{"formula": "Al32O47", "sg": "P2, #3", "xc": "r²SCAN", "unit cell volume (79 atoms) [Å³]": 678.6, "volume per atom [Å³]": 8.590}
{"formula": "PdNiSn", "sg": "P42/mmc, #131", "xc": "PET-OMat-S (machine-learned potential)", "unit cell volume (Z = 2) [Å³]": 105.7}